First-principles data

formula; symmetry; theory; result
Ca2Ag3AuAl4; P-4m2; DFT-r2SCAN; "mean Bader basin volume (Ca) 14.8 Å³; mean Bader basin volume (Ag) 30.6 Å³; mean Bader basin volume (Au) 31.5 Å³; mean Bader basin volume (Al) 13.3 Å³"
Cs3HoEr2S6; C2/m; r2SCAN+rVV10; "mean Bader basin volume (Cs) 34.4 Å³; mean Bader basin volume (Ho) 15.4 Å³; mean Bader basin volume (Er) 15.0 Å³; mean Bader basin volume (S) 31.3 Å³"
Sn1 Te3 Ti1; Pnma; r2SCAN+rVV10; "mean Bader basin volume (Ti) 11.2 Å³; mean Bader basin volume (Sn) 27.8 Å³; mean Bader basin volume (Te) 37.5 Å³"
Er3 Ga1 Ni1 S7; P6_3; DFT-r2SCAN; "mean Bader basin volume (Er) 14.8 Å³; mean Bader basin volume (Ni) 10.3 Å³; mean Bader basin volume (Ga) 11.3 Å³; mean Bader basin volume (S) 24.7 Å³"
Ir5 Ru1 Y6; Immm; DFT-r2SCAN; "mean Bader basin volume (Y) 13.7 Å³; mean Bader basin volume (Ru) 23.7 Å³; mean Bader basin volume (Ir) 26.4 Å³"
C6H6N10O10; P21/c; r2SCAN+rVV10; "mean Bader basin volume (C) 7.5 Å³; mean Bader basin volume (H) 1.9 Å³; mean Bader basin volume (O) 16.7 Å³; mean Bader basin volume (N) 10.5 Å³"
Al2 Cu4 Mg1 Zn1; P4/mmm; DFT-r2SCAN; "mean Bader basin volume (Mg) 5.2 Å³; mean Bader basin volume (Cu) 17.2 Å³; mean Bader basin volume (Zn) 12.4 Å³; mean Bader basin volume (Al) 9.8 Å³"
Os3 Ru3 W2; Pm; DFT-r2SCAN; "mean Bader basin volume (W) 12.8 Å³; mean Bader basin volume (Ru) 14.0 Å³; mean Bader basin volume (Os) 15.5 Å³"